SrLaMnFeO6 [Cm] | r²SCAN+U | mh* along b 0.61 mₑ | hole effective mass at 3° from the c axis 0.63 mₑ | hole eff. mass (3° from bc-plane normal) 1.4 mₑ
C7H5Cl2NS [P21/c] | r²SCAN+rVV10 | mh* along b 4.0 mₑ | hole effective mass at 7° from the c axis 5.4 mₑ | hole eff. mass (7° from bc-plane normal) 21 mₑ